With HSE06+BSE, we obtain for CdCN2 [R-3m] (+1.6% biaxial strain in the (11-20) plane, other dimensions held) an E_b (lowest direct exciton) of 0.425 eV and a n_BSE(589 nm) of 2.147.

Calculations on calcium dioxide (CaO2) [Pna21, orthorhombic] (-3% equibiaxial strain in (001)) with HSE06+BSE yield an E_b (lowest direct exciton) of 2.518 eV, an energy of the first bright exciton of 5.115 eV and a n_BSE(589 nm) of 1.879. Measurements on unstrained CaO2 (tetragonal, I4/mmm) find a refractive index of 1.895 (at 589 nm).

Calculations on Zr2TiHfO8 [C222] (on the lattice of Zr2TiGeO8) with G0W0+BSE yield an E_b (lowest direct exciton) of 0.580 eV, an energy of the first bright exciton of 4.563 eV and a n_BSE(589 nm) of 2.168.

With G0W0+BSE, we obtain for ordered Na2Si0.5Ge0.5O3 [Cm, monoclinic] (superlattice with a 1 + 1 repeat) an E_b (lowest direct exciton) of 1.209 eV, an energy of the first bright exciton of 5.888 eV and a n_BSE(589 nm) of 1.585.

Calculations on RbLi2F3 [Immm, orthorhombic] with HSE06+BSE yield an E_b (lowest direct exciton) of 1.686 eV, an energy of the first bright exciton of 7.930 eV and a n_BSE(589 nm) of 1.530.

Calculations on C2HgN2Te2 [P21/c, monoclinic] with G0W0+BSE yield an E_b (lowest direct exciton) of 0.728 eV, an energy of the first bright exciton of 3.168 eV and a n_BSE(589 nm) of 2.209.

Calculations on CsLaMo2O8 [P-3m1] with HSE06+BSE (remark: doubtful) yield an E_b (lowest direct exciton) of 2.534 eV, an energy of the first bright exciton of 4.219 eV and a n_BSE(589 nm) of 1.811.

Calculations on Na5HF4 [C2/m] (+1% biaxial strain in the (010) plane) with HSE06+BSE yield an E_b (lowest direct exciton) of 1.899 eV, an energy of the first bright exciton of 4.689 eV and a n_BSE(589 nm) of 1.525.

With HSE06+BSE, we obtain for SeOH2 [Pca21] an E_b (lowest direct exciton) of 0.790 eV, an energy of the first bright exciton of 2.813 eV and a n_BSE(589 nm) of 2.199.

With HSE06+BSE, we obtain for barium orthovanadate (Ba3V2O8) [R-3m, rhombohedral] an E_b (lowest direct exciton) of 1.958 eV and a n_BSE(589 nm) of 1.995.

With HSE06+BSE, we obtain for MgLa2TiO6 [R-3, rhombohedral] (remark: doubtful) an E_b (lowest direct exciton) of 0.712 eV, an energy of the first bright exciton of 4.336 eV and a n_BSE(589 nm) of 2.285.

With HSE06+BSE, we obtain for elemental nitrogen (N) [Immm, orthorhombic] an E_b (lowest direct exciton) of 6.398 eV, an energy of the first bright exciton of 7.638 eV and a n_BSE(589 nm) of 1.397. In experiments on N2 (solid), the refractive index is 1.22 (at 488 nm, 60 K).

With G0W0+BSE, we obtain for C7H4BrNO [P21, monoclinic] (pressurized to 2 GPa) an E_b (lowest direct exciton) of 0.939 eV, an energy of the first bright exciton of 3.975 eV and a n_BSE(589 nm) of 1.922.

Calculations on CsKHfF6 [P312, trigonal] with HSE06+BSE yield an E_b (lowest direct exciton) of 3.050 eV, an energy of the first bright exciton of 6.186 eV and a n_BSE(589 nm) of 1.465.

With G0W0+BSE, we obtain for LaYCN2O2 [P3m1] (remark: doubtful) an E_b (lowest direct exciton) of 0.743 eV and a n_BSE(589 nm) of 2.084.

Calculations on YAlCl6 [C2] with HSE06+BSE yield an E_b (lowest direct exciton) of 1.453 eV, an energy of the first bright exciton of 4.761 eV and a n_BSE(589 nm) of 1.889.

Calculations on SOCl2 [P21/c] (at 1 GPa) with HSE06+BSE yield an E_b (lowest direct exciton) of 2.013 eV, an energy of the first bright exciton of 2.688 eV and a n_BSE(589 nm) of 2.068.

Calculations on Mg2ZrPbO6 [R3] (+2% biaxial strain in the (0001) plane) with HSE06+BSE yield an E_b (lowest direct exciton) of 0.601 eV, an energy of the first bright exciton of 3.238 eV and a n_BSE(589 nm) of 2.245.

Calculations on LiO2Cl [Cmcm, orthorhombic] (pressurized to 1 GPa) with G0W0+BSE yield an E_b (lowest direct exciton) of 3.144 eV and a n_BSE(589 nm) of 1.617.

With HSE06+BSE, we obtain for manganese fluorotitanate (MnTiF6) [P-1, triclinic] an E_b (lowest direct exciton) of 1.455 eV and an energy of the first bright exciton of 2.115 eV.

Calculations on zircon-type LuPO4 [I41/amd] (+1.5% uniaxial strain along [001]) with HSE06+BSE (remark: doubtful) yield an E_b (lowest direct exciton) of 1.976 eV, an energy of the first bright exciton of 5.994 eV and a n_BSE(589 nm) of 1.868. In the lab, unstrained LuPO4 (I41/amd) shows a refractive index of 1.855 (at 589 nm, along c).

Calculations on YBiC3N6 [Cm, monoclinic] with HSE06+BSE yield an E_b (lowest direct exciton) of 0.558 eV, an energy of the first bright exciton of 2.652 eV, a reflectance R at λ = 589 nm of 21.59 % and an index of refraction at 589 nm of 2.736.

Calculations on barium metatitanate (BaTiO3) [R-3, rhombohedral] with G0W0+BSE yield an E_b (lowest direct exciton) of 1.023 eV, an energy of the first bright exciton of 4.574 eV and a n_BSE(589 nm) of 2.196. When BaTiO3 (perovskite) is measured, the refractive index is 2.4 (single crystal, n0).

Calculations on CaTiF6 [Fm-3m] with HSE06+BSE yield an E_b (lowest direct exciton) of 3.772 eV, an energy of the first bright exciton of 4.556 eV and a n_BSE(589 nm) of 1.521.